Simulation summary

tetragonal barium ruthenium niobium oxide Ba$_2$RuNbO$_6$ (I4$_1$/amd) by r2SCAN -> modulus of rigidity (G) 99 GPa, elastic modulus (E) 251 GPa